| Formula | Space group | Case | Theory | Calculated band gap [eV] | observed |
|---|---|---|---|---|---|
| B2 IrAl | Pm-3m | - | GW (G0W0 from PBE) | 0.00 | - |
| AuAlSe2 | I-42d | - | G0W0 with spin-orbit coupling | 1.27 | - |
| HfTi<sub>2</sub>VSe<sub>8</sub> | P2/m | sheet, number of layers: 2 | rVV10 | 0.00 | - |
| MgP<sub>2</sub> | I4<sub>1</sub>22 | - | HSE06 hybrid DFT | 2.04 | - |
| Pb<sub>3</sub>Cd<sub>2</sub>S<sub>5</sub> | C2/m | - | DFT-LDA | 0.71 | - |
| aluminate sodalite Ca<sub>4</sub>Al<sub>6</sub>O<sub>12</sub>Te | - | - | r2SCAN meta-GGA | 3.68 | - |
| BiAlTeO6 | P-31c | - | HSE06 hybrid DFT | 3.76 | - |
| Ba<sub>6</sub>Pt<sub>2</sub>S | R-3 | - | HSE06 hybrid DFT | 0.00 | - |
| RhPt<sub>2</sub>Cu<sub>4</sub>Ni | I4/mmm | biaxially strained by -1% in the (001) plane | DFT (PBEsol) | 0.00 | - |
| K<sub>4</sub>MgBr<sub>6</sub> | R-3c | - | HSE06 hybrid DFT | 5.31 | - |
| chalcopyrite CuAlS<sub>2</sub> | I-42d | geometry optimized with r2SCAN | HLE17 | 2.63 | band gap 3.45 eV |
| TaNb3Co4P4 | Pm | - | HSE06 hybrid DFT | 0.00 | - |
| Ba<sub>2</sub>Ta<sub>2</sub>O<sub>7</sub> | Cmcm | - | an optimally tuned hybrid with spin-orbit coupling | 4.97 | - |
| Cs2AgAuCl6 | I4/mmm | +1.6% uniaxial strain along [001] | rSCAN | 0.67 | - |
| CuSc<sub>0.633</sub>Ga<sub>0.367</sub>O<sub>2</sub> | R-3m | random alloy | HSE06 hybrid DFT | 3.25 | - |
| PdAuIn<sub>4</sub> | P4/mmm | (101) slab, t<sub>film</sub> = 7.4 Å | HSE06 hybrid DFT | 0.00 | - |
| HgAu<sub>2</sub>Te<sub>2</sub> | C2/m | - | HSE06 hybrid DFT | 0.44 | - |
| K<sub>3</sub>Mn<sub>2</sub>Br<sub>2</sub>F<sub>5</sub> | I4/mmm | - | HSE06 hybrid DFT | 5.22 | - |
| Ag<sub>2</sub>AuInBr<sub>6</sub> | R3 | - | r²SCAN+rVV10 | 1.33 | - |
| In4Bi | C2/m | (010) surface, 9.4 Å film | HSE06 hybrid DFT | 0.00 | - |
| Sc<sub>3</sub>RhGaAl<sub>2</sub>Sn<sub>2</sub> | - | (010) film, ~12 Å slab cut parallel to {10-10} of the hexagonal parent structure, with Hf occupying the outermost Sc sites | HSE06 hybrid DFT | 0.00 | - |
| LiCa4F10 | C2/m | - | r2SCAN meta-GGA | 1.95 | - |
| NiSi | P2<sub>1</sub>3 | using the NiGe cell parameters | HSEsol | 0.00 | unstrained NiSi (Pnma): band gap 0 eV (metallic, no gap) |
| In<sub>2</sub>Se<sub>2</sub>S | I4<sub>1</sub>md | - | GW (G0W0 from r²SCAN) | 2.86 | - |